DFT results

formula & symmetry & system & functional & result \\
\hline
Ir$_2$AuGa$_2$ & No. 127 & 193Ir Mössbauer spectrum & r²SCAN & δ(Ir) relative to metallic Ir -0.74 mm/s \\
lanthanum pentaborate & No. 14 & - & r²SCAN & E$_{form}$ -2.86 eV per atom \\
Ti$_3$NbC$_4$ & No. 65 & - & r²SCAN & percentage change in lattice constant a for a volume change of 1% 0.33; per cent change in b-axis length for a unit-cell volume change of 1 per cent 0.34; Δc/c$_0$ in percent at a ΔV/V$_0$ of 1% 0.33 \\
Ca$_2$MgSe$_3$ & No. 164 & - & PBEsol & cell volume per atom 23.6 Å3/atom \\
CdHg2TeSSe & P21 & - & Stillinger-Weber (force field) & v$_t$ (polycrystal) 1.723 km s⁻¹; θ$_D$^el 187.7 K \\
Tl$_2$HgReCl$_8$ & No. 2 & - & HSE06 & computed direct band gap 2.85 eV \\
Sr2RhGa7 & P-4m2 & - & r²SCAN & bare plasma frequency ω$_{pl}$ 4.58 eV; square root of the mean-square Fermi velocity 6.30 ×10⁵ m/s; product of electrical resistivity ρ and carrier mean free path λ 16.0 ×10⁻¹⁶ Ω m²; smallest principal plasma frequency 3.56 eV; maximum plasma frequency 5.02 eV; ρλ product along the best axis 13.7 ×10⁻¹⁶ Ω m² \\
AuSbO$_2$ & No. 12 & - & PBEsol & cell volume per atom 16.9 Å3/atom \\
Tl3Bi2Cl6F3 & P321 & - & r2SCAN+rVV10 & average net Bader charge per Tl atom 0.79 e; average net Bader charge per Bi atom 1.94 e; average net Bader charge per Cl atom -0.64 e; average net Bader charge per F atom -0.80 e \\
LiPu2S3 & Immm & - & r²SCAN & cell volume per atom 22.5 Å3/atom \\
Y$_6$FeBi$_2$(10-10) surface & No. 189 & - & r²SCAN & surface energy 0.83 J m⁻² \\
Sr$_2$AgAuBi$_2$ & No. 115 & -1% uniaxial strain along [100] & r²SCAN & cell volume per atom 30.3 Å3/atom \\